PBEsol predicts that zinc-site nickel (next to 4 Au and 4 Zn) in ZrAuZn2 (F-43m) (substituted fraction x = 1/16) has a N(E) within ~0.4 eV of EF of 0.293 states/eV per atom.